{"formula": "MoCr3", "sg": "Fm-3m", "xc": "r2SCAN", "average Bader charge of Mo [e]": -0.46, "average Bader charge of Cr [e]": 0.15}
{"formula": "AlSBr", "sg": "C2/m", "xc": "r2SCAN+rVV10", "average Bader charge of Al [e]": 2.35, "average Bader charge of S [e]": -1.57, "average Bader charge of Br [e]": -0.78}
{"formula": "Cs4BiSbCl12", "sg": "I41/amd", "xc": "r2SCAN+rVV10", "average Bader charge of Cs [e]": 0.87, "average Bader charge of Bi [e]": 1.71, "average Bader charge of Sb [e]": 2.32, "average Bader charge of Cl [e]": -0.63}
{"formula": "Ba2AgSi3", "sg": "Fddd", "xc": "r2SCAN", "average Bader charge of Ba [e]": 1.24, "average Bader charge of Ag [e]": -0.51, "average Bader charge of Si [e]": -0.66}
{"formula": "CaRh2PdC", "sg": "P4/mmm", "xc": "r2SCAN", "average Bader charge of Ca [e]": 1.34, "average Bader charge of Rh [e]": -0.18, "average Bader charge of Pd [e]": -0.20, "average Bader charge of C [e]": -0.79}
{"formula": "RbBeTiTe3", "sg": "P21/m", "xc": "r2SCAN+rVV10", "average Bader charge of Rb [e]": 0.79, "average Bader charge of Be [e]": 1.55, "average Bader charge of Ti [e]": 1.44, "average Bader charge of Te [e]": -1.26}
{"formula": "silver(I) triflate", "sg": "R-3", "xc": "r2SCAN+rVV10", "average Bader charge of Ag [e]": 0.76, "average Bader charge of C [e]": 1.91, "average Bader charge of S [e]": 3.41, "average Bader charge of O [e]": -1.37, "average Bader charge of F [e]": -0.66}
{"formula": "Ac3BiSn4O14", "sg": "R-3m", "xc": "r2SCAN", "average Bader charge of Bi [e]": 1.95, "average Bader charge of Ac [e]": 2.29, "average Bader charge of Sn [e]": 2.56, "average Bader charge of O [e]": -1.36}
{"formula": "Y2HfN3", "sg": "Immm", "xc": "r2SCAN", "average Bader charge of Y [e]": 1.86, "average Bader charge of Hf [e]": 2.21, "average Bader charge of N [e]": -1.98}
{"formula": "CeAuIn", "sg": "P-62m", "xc": "r2SCAN", "average Bader charge of Ce [e]": 1.48, "average Bader charge of Au [e]": -1.47, "average Bader charge of In [e]": -0.01}
{"formula": "CeH2CP2O6", "sg": "C2/m", "xc": "r2SCAN+U", "average Bader charge of Ce [e]": 2.57, "average Bader charge of H [e]": 0.12, "average Bader charge of C [e]": -1.39, "average Bader charge of P [e]": 3.67, "average Bader charge of O [e]": -1.46}
{"formula": "Rb2Hg7", "sg": "P-3m1", "xc": "r2SCAN", "average Bader charge of Rb [e]": 0.76, "average Bader charge of Hg [e]": -0.22}
{"formula": "Na2LiBiCl6", "sg": "R3", "xc": "r2SCAN+rVV10", "average Bader charge of Na [e]": 0.88, "average Bader charge of Li [e]": 0.92, "average Bader charge of Bi [e]": 1.76, "average Bader charge of Cl [e]": -0.74}
{"formula": "CaNi4Si4", "sg": "I4/m", "xc": "r2SCAN", "average Bader charge of Ca [e]": 1.46, "average Bader charge of Ni [e]": -0.75, "average Bader charge of Si [e]": 0.39}
{"formula": "CsRh(HF2)F4", "sg": "P-1", "xc": "r2SCAN", "average Bader charge of Cs [e]": 0.96, "average Bader charge of Rh [e]": 2.01, "average Bader charge of H [e]": 0.74, "average Bader charge of F [e]": -0.62}
{"formula": "Ca2YScTe4", "sg": "P2/m", "xc": "r2SCAN+rVV10", "average Bader charge of Ca [e]": 1.41, "average Bader charge of Y [e]": 1.71, "average Bader charge of Sc [e]": 1.55, "average Bader charge of Te [e]": -1.52}
{"formula": "C3H7MgNO7", "sg": "P212121", "xc": "r2SCAN+rVV10", "average Bader charge of N [e]": -0.64, "average Bader charge of H [e]": 0.35, "average Bader charge of Mg [e]": 1.78, "average Bader charge of C [e]": 1.72, "average Bader charge of O [e]": -1.25}